Within PBEsol+DMFT, TaNi2Ag [P4/mmm] is found to have a Sommerfeld parameter γ of 11.712 mJ/(mol K²).
Within PET-MAD, harmonic, on a structure that the potential relaxed and DFT didn't, Au$_2$Al$_3$Si$_5$ [P2/c] is found to have an ω$_{upper}$/ω$_{lower}$ of the lowest phonon gap (MLIP, 1 if none) of 1, a ZPE (MLIP) of 47.9 meV atom⁻¹ and a S$_{vib}$ (298 K, MLIP) of 258 J/(mol K).
moganite (SiO$_2$) (element: O) was studied in r2SCAN, harmonic, at constant volume, where its r²SCAN-calculated harmonic lattice heat capacity C$_v$ at 298 K equals 43.8 J/(mol K). Experiment gives SiO2 (α-quartz, P3121) a heat capacity of 43.8 J/(mol K) (single crystal, 298 K).
MgCrB$_4$ [Pbam] was studied in r2SCAN, harmonic, where its entropy of lattice vibrations at 298 K at the r2SCAN level equals 69.0 J/(mol K), its maximum Γ-point phonon frequency ω$_{max}$ (r²SCAN, no non-analytic term correction) equals 1006 cm^-1, its frequency of the most unstable phonon mode from r2SCAN (negative, or 0 if all modes are stable) equals 0 cm^-1, its lowest Γ-point optical phonon frequency (r2SCAN, negative if imaginary) equals 142 cm^-1, its average phonon frequency ⟨ω⟩ calculated with r2SCAN equals 516 cm^-1 and its r2SCAN zero-point vibrational energy equals 95.9 meV atom⁻¹.
VPd$_3$Se$_4$ [P$\bar{4}$3m] (lattice parameters set to VNi$_3$Se$_4$ values) was studied in PBEsol+DMFT, where its Sommerfeld parameter γ equals 22.728 mJ/(mol K²).
Ho6Co2Al [Immm] was studied in r²SCAN, where its N(E$_F$) equals 0.63 per eV per atom, its bare Sommerfeld coefficient equals 13.41 mJ/(mol K²), its calculated density equals 8.81 g cm⁻³ and its net moment of the non-4f electrons equals 0.00 μB per formula unit.
corundum-type Mg$_4$Nb$_2$O$_9$ was studied in r²SCAN, where its S$_{vib}$(50 K) equals 8 J/(mol K), its S$_{vib}$(100 K) equals 40 J/(mol K), its S$_{vib}$(200 K) equals 141 J/(mol K), its S$_{vib}$(298 K) equals 238 J/(mol K), its S$_{vib}$(600 K) equals 459 J/(mol K) and its S$_{vib}$(1000 K) equals 640 J/(mol K).
Within r2SCAN+rVV10, Sr4SeS3 [P4/mmm] is found to have a S$_{vib}$(50 K) of 28.0 J/(mol K), a S$_{vib}$(100 K) of 96.8 J/(mol K), a S$_{vib}$(200 K) of 208.0 J/(mol K), a S$_{vib}$(298 K) of 281.6 J/(mol K), a S$_{vib}$(600 K) of 417.6 J/(mol K) and a S$_{vib}$(1000 K) of 519.2 J/(mol K).
Ti$_4$CN [Imma] was studied in r2SCAN, harmonic, at constant volume, where its r²SCAN-calculated harmonic lattice heat capacity C$_v$ at 298 K equals 114.6 J/(mol K).
hcp Ca [P63/mmc] was studied in r²SCAN, where its entropy at 298.15 K equals 42.62 J/(mol K). In the lab, Ca (fcc, Fm-3m) shows a standard entropy of 9.95 cal/(mol K).
LiTl$_2$CrF$_6$ [R$\bar{3}$m] was studied in harmonic phonons (r2SCAN, with PBEsol+U's Born charges), where its entropy of lattice vibrations at 298 K at the r2SCAN level equals 318 J/(mol K), its r²SCAN-calculated harmonic lattice heat capacity C$_v$ at 298 K equals 218 J/(mol K), its maximum Γ-point phonon frequency ω$_{max}$ (r²SCAN, no non-analytic term correction) equals 569 cm^-1, its frequency of the most unstable phonon mode from r2SCAN (negative, or 0 if all modes are stable) equals 0 cm^-1, its lowest Γ-point optical phonon frequency (r2SCAN, negative if imaginary) equals 41 cm^-1 and its average phonon frequency ⟨ω⟩ calculated with r2SCAN equals 229 cm^-1.
Within r²SCAN, Hf$_2$PtZn [P4/mmm] is found to have an E$_{hull}$ of 109 meV atom⁻¹, an energy of cohesion of 5.59 eV/atom, a N(E$_F$) of 0.66 per eV per atom, a bare Sommerfeld coefficient of 6.24 mJ/(mol K²), a calculated density of 14.31 g cm⁻³ and a SOC-corrected formation energy of -0.624 eV/atom.